According to r2SCAN, interstitial N in Co3Ni2 (space group R-3m) has a single-atom nitrogen binding energy in the host of -0.88 eV, an effective volume of one added nitrogen atom of 8.2 Å^3 and a M_tot(host cell + one N atom) − M_tot(host cell) of -1.25 μB.